DFT results

orthorhombic BaLa2NiO5 in Immm was studied in r2SCAN+U, where its hole mass (along a) equals 1.0 m_e, its hole mass (along c) equals 2.1 m_e and its hole mass (along b) equals 17 m_e.
monoclinic Rb3TmY2Se6 in C2/m was studied in r2SCAN+rVV10, where its hole mass (along a) equals 0.53 m_e, its hole mass (along b) equals 0.53 m_e and its hole mass (normal to the ab plane) equals 3.6 m_e.
orthorhombic BaCe2O4 in Pnma was studied in r2SCAN+U, where its hole mass (along b) equals 9.4 m_e.
triclinic C8H6Cl2O2 in P-1 was studied in r2SCAN+rVV10, where its hole mass (at 12° from the normal to the bc plane) equals 7.5 m_e and its hole mass (at 12° from b) equals 20 m_e.
Ca2FeNb2O8 in C2/c was studied in r2SCAN+U, where its hole mass (along c) equals 16 m_e and its hole mass (along b) equals 22 m_e.
orthorhombic K2EuWO4(PO4) in Ibca was studied in r2SCAN, where its hole mass (along b) equals 5.5 m_e and its hole mass (along a) equals 13 m_e.
orthorhombic Cr(OH)F in P2_12_12_1 was studied in r2SCAN+U, where its hole mass (along c) equals 8.0 m_e, its hole mass (along b) equals 12 m_e and its hole mass (along a) equals 17 m_e.
orthorhombic GdMnO3 in Pnma was studied in r2SCAN+U, where its hole mass (along b) equals 2.0 m_e, its hole mass (along a) equals 2.6 m_e and its hole mass (along c) equals 4.4 m_e.
monoclinic MgZn2O3 in Cc was studied in r2SCAN, where its hole mass (at 5° from the normal to the ab plane) equals 1.4 m_e, its hole mass (along b) equals 3.2 m_e and its hole mass (at 5° from a) equals 3.2 m_e.
Within r2SCAN+rVV10, monoclinic CsNaZnS2 in C2/c is found to have a hole mass (at 9° from the normal to the bc plane) of 0.82 m_e, a hole mass (along b) of 2.5 m_e and a hole mass (at 9° from c) of 2.8 m_e.
tetragonal Ba2NiF6 in I4/mmm was studied in r2SCAN+U, where its hole mass (in the ab plane) equals 10 m_e and its hole mass (along c) equals 42 m_e.
Within r2SCAN+rVV10, monoclinic K3Y2InS6 in C2/m is found to have a hole mass (along a) of 1.1 m_e, a hole mass (along b) of 1.2 m_e and a hole mass (normal to the ab plane) of 4.5 m_e.
tetragonal La5PdSe8 in I-4 was studied in r2SCAN+rVV10, where its hole mass (in the ab plane) equals 1.8 m_e and its hole mass (along c) equals 29 m_e.
CaAg6Cl8 in P-3 was studied in r2SCAN+rVV10, where its hole mass (in the ab plane) equals 3.7 m_e and its hole mass (along c) equals 3.2 m_e.
Within r2SCAN+rVV10, Ge3AsP2 in C2/m is found to have a hole mass (along a) of 0.15 m_e, a hole mass (along b) of 0.88 m_e and a hole mass (normal to the ab plane) of 2.6 m_e.
triclinic C10H10BrO5P in P-1 was studied in r2SCAN+rVV10, where its hole mass (at 5° from [1−10]) equals 1.9 m_e, its hole mass (at 14° from [110]) equals 8.3 m_e and its hole mass (at 10° from the normal to the ab plane) equals 14 m_e.
Within r2SCAN+rVV10, orthorhombic Rb2PdBr2Cl2 in Cmmm is found to have a hole mass (along c) of 1.9 m_e, a hole mass (along a) of 29 m_e and a hole mass (along b) of 33 m_e.
Within r2SCAN, orthorhombic Li4AsF in Cmc2_1 is found to have a hole mass (along a) of 0.22 m_e, a hole mass (along c) of 1.7 m_e and a hole mass (along b) of 2.4 m_e.
Within r2SCAN+rVV10, triclinic C8H5CuN7O2 in P-1 is found to have a hole mass (at 2° from a) of 10 m_e.
trigonal Rb3PbHg2F9 in P-3m1 was studied in r2SCAN, where its hole mass (in the ab plane) equals 0.86 m_e and its hole mass (along c) equals 0.77 m_e.
Within r2SCAN, CaBi2RuO6 in C2 is found to have a hole mass (along b) of 3.3 m_e and a hole mass (along a) of 10 m_e.
Within r2SCAN+rVV10, SrTe2 in Pnma is found to have a hole mass (along b) of 0.22 m_e, a hole mass (along a) of 0.95 m_e and a hole mass (along c) of 1.1 m_e.
RbAgTiCl6 in P312 was studied in r2SCAN+rVV10, where its hole mass (in the ab plane) equals 7.8 m_e and its hole mass (along c) equals 30 m_e.
Within r2SCAN+rVV10, monoclinic SrP2S6 in C2/c is found to have a hole mass (along [10−1]) of 0.63 m_e, a hole mass (at 23° from the normal to the ab plane) of 2.1 m_e and a hole mass (along b) of 32 m_e.
Within r2SCAN+rVV10, monoclinic C11H11N3 in C2 is found to have a hole mass (along b) of 4.7 m_e and a hole mass (at 6° from the normal to the ab plane) of 14 m_e.
Within r2SCAN+rVV10, monoclinic C16H13N3S2 in P2_1 is found to have a hole mass (along b) of 1.9 m_e and a hole mass (along a) of 9.6 m_e.
Within r2SCAN, triclinic Na3MnTi2S6 in P-1 is found to have a hole mass (along [110]) of 0.94 m_e and a hole mass (at 9° from [1−10]) of 17 m_e.
monoclinic C22H27Cl2NSn in C2 was studied in r2SCAN+rVV10, where its hole mass (at 12° from the normal to the ab plane) equals 5.8 m_e, its hole mass (along b) equals 11 m_e and its hole mass (at 12° from a) equals 13 m_e.
monoclinic Na2SrThO4 in P2/m was studied in r2SCAN, where its hole mass (along [10−1]) equals 1.9 m_e, its hole mass (at 3° from [101]) equals 5.4 m_e and its hole mass (along b) equals 5.7 m_e.
AuScSnS3 in Cmcm was studied in r2SCAN, where its hole mass (along b) equals 0.19 m_e, its hole mass (along a) equals 0.61 m_e and its hole mass (along c) equals 2.5 m_e.
monoclinic K2SrNpTe4 in P2/m was studied in r2SCAN+rVV10, where its hole mass (along a) equals 0.41 m_e and its hole mass (along b) equals 2.9 m_e.
Within r2SCAN+U+rVV10, Cs2CaMnI6 in P-3m1 is found to have a hole mass (in the ab plane) of 0.93 m_e and a hole mass (along c) of 15 m_e.